{"compound": "RhPtSn2", "space_group": "P-3m1", "method": "r²SCAN", "unscreened intraband plasma energy [eV]": 7.13, "unscreened plasma energy (minimum over polarisation directions) [eV]": 5.39, "position of the lowest plasmon resonance [eV]": 15.19, "Q_LSP (−ε′/ε″) at 633 nm": 0.93, "solar-weighted absorptance of an optically thick sample [%]": 36}
{"compound": "Ag3Zn", "space_group": "P6_3/mmc", "method": "r²SCAN", "unscreened intraband plasma energy [eV]": 8.31, "unscreened plasma energy (minimum over polarisation directions) [eV]": 7.81, "Q_LSP (−ε′/ε″) at 633 nm": 4.7, "solar-weighted absorptance of an optically thick sample [%]": 11, "daylight transmittance of a 10 nm film [%]": 43, "spectral extent of optical hyperbolicity [eV]": 0.00}
{"compound": "La2Mg2Co", "space_group": "P4/mmm", "method": "r²SCAN", "unscreened intraband plasma energy [eV]": 3.61, "unscreened plasma energy (minimum over polarisation directions) [eV]": 3.13, "position of the lowest plasmon resonance [eV]": 11.46, "Q_LSP (−ε′/ε″) at 633 nm": 0.63, "solar-weighted absorptance of an optically thick sample [%]": 37, "daylight transmittance of a 10 nm film [%]": 36}
{"compound": "Sc2Pt2In", "space_group": "Immm", "method": "r²SCAN", "unscreened intraband plasma energy [eV]": 3.98, "unscreened plasma energy (minimum over polarisation directions) [eV]": 2.22, "position of the lowest plasmon resonance [eV]": 12.56, "solar-weighted absorptance of an optically thick sample [%]": 47, "daylight transmittance of a 10 nm film [%]": 31, "spectral extent of optical hyperbolicity [eV]": 0.00}